Computed values

RPA, on RPBE's structures run on tetragonal TiRhAl5 (P4/mmm, No. 123), (112) facet finished: RPA adsorption energy of CO = -1.45 eV